formula; symmetry; system; method; isotropic part of the surface stress tensor (positive for tension) [N/m]
Ag2 Mg1 Zn1; Fm-3m, No. 225; (100)-oriented surface, a half layer of Ag termination above MgZn; r2SCAN; 0.5
Ba3 Mn2 O9 W1; P-3m1, No. 164; (10-11)-oriented surface, a half layer of BaO termination above MnO2; r2SCAN; -0.3